Computed values

We ran r2SCAN+rVV10 on C10H8N2O4S (P-1) and found that its convex hull distance ΔE_hull is 248 meV/atom, its E_coh is 5.10 eV/atom and its D_calc is 1.70 g cm⁻³. We ran DFT-r2SCAN on AuYSrS₃ (P2₁/m) and found that its convex hull distance ΔE_hull is 86 meV/atom, its E_coh is 4.82 eV/atom, its D_calc is 5.51 g cm⁻³ and its heat of formation with spin-orbit effects included is -1.786 eV/atom. We ran r2SCAN+U on Pu₂TlI₆ (P3̄1m) and found that its convex hull distance ΔE_hull is 0.0 meV/atom and its D_calc is 5.60 g cm⁻³. We ran DFT-r2SCAN on KAc₂NpO₈ (P2/m) and found that its convex hull distance ΔE_hull is 92 meV/atom, its E_coh is 5.71 eV/atom, its D_calc is 7.03 g cm⁻³ and its heat of formation with spin-orbit effects included is -2.820 eV/atom. When CdMgGe₂P₄ (I4̄) is calculated with DFT-r2SCAN, the convex hull distance ΔE_hull is 0.0 meV/atom, the E_coh is 3.30 eV/atom and the D_calc is 3.79 g cm⁻³. When CrAcO₄Cl (C2/m) is calculated with DFT-r2SCAN, the convex hull distance ΔE_hull is 0.0 meV/atom, the E_coh is 5.41 eV/atom, the D_calc is 4.61 g cm⁻³ and the heat of formation with spin-orbit effects included is -2.600 eV/atom. When indium(III) sulfide (In₂S₃) (P6₁) is calculated with r2SCAN+rVV10, the convex hull distance ΔE_hull is 42 meV/atom, the E_coh is 3.64 eV/atom and the D_calc is 4.21 g cm⁻³. As measured, In2S3 (I41/amd) has a cohesive energy of 3.45 eV per atom (heats of formation) and a density of 4.63 g/cm³. When Au₂F₅ (C2/c) is calculated with DFT-r2SCAN, the convex hull distance ΔE_hull is 80 meV/atom, the E_coh is 2.64 eV/atom, the D_calc is 7.39 g cm⁻³ and the heat of formation with spin-orbit effects included is -1.053 eV/atom. We ran DFT-r2SCAN on Sr2YAgS4 (P2/m) and found that its convex hull distance ΔE_hull is 80 meV/atom, its E_coh is 4.75 eV/atom and its D_calc is 4.26 g cm⁻³. When Tl₅I₂Br₃ (C2/m) is calculated with r2SCAN+rVV10, the convex hull distance ΔE_hull is 41 meV/atom, the E_coh is 2.73 eV/atom, the D_calc is 6.57 g cm⁻³ and the heat of formation with spin-orbit effects included is -0.738 eV/atom. We ran r2SCAN+rVV10 on PuMnTlSe₃ (Cmcm) and found that its convex hull distance ΔE_hull is 34 meV/atom, its E_coh is 4.14 eV/atom, its D_calc is 7.35 g cm⁻³ and its heat of formation with spin-orbit effects included is -1.165 eV/atom. We ran DFT-r2SCAN on YSbO₄ (P2₁/c) and found that its convex hull distance ΔE_hull is 0.0 meV/atom, its E_coh is 5.63 eV/atom, its D_calc is 6.09 g cm⁻³ and its heat of formation with spin-orbit effects included is -2.622 eV/atom. When GeF4 (I4/mmm) is calculated with r2SCAN+rVV10, the convex hull distance ΔE_hull is 18 meV/atom, the E_coh is 4.08 eV/atom and the D_calc is 4.44 g cm⁻³. When GeF4 (I-43m) is measured, the density is 3.148 g/cm³ (solid). When V₃AlNa₄O₈ (C2/m) is calculated with r2SCAN+U, the convex hull distance ΔE_hull is 20 meV/atom and the D_calc is 4.06 g cm⁻³. When Er₂HoLi₃Te₆ (C2/m) is calculated with r2SCAN+rVV10 (remark: 4f levels left out), the convex hull distance ΔE_hull is 0.0 meV/atom, the D_calc is 6.38 g cm⁻³ and the heat of formation with spin-orbit effects included is -1.499 eV/atom. When VO2F (P1) is calculated with DFT-r2SCAN, the convex hull distance ΔE_hull is 23 meV/atom, the E_coh is 5.43 eV/atom and the D_calc is 3.46 g cm⁻³.